First-principles data

derived from the RPA on formation and cohesion (on PBEsol's orbitals) run on Sr2ZrO4 (Cmce, orthorhombic) finished: random-phase approximation (RPA) formation energy E_f normalized per O atom = -5.87 eV
derived from the RPA on formation and cohesion (on PBEsol's orbitals) run on LaScO3 (R3c) finished: random-phase approximation (RPA) formation energy E_f normalized per O atom = -6.23 eV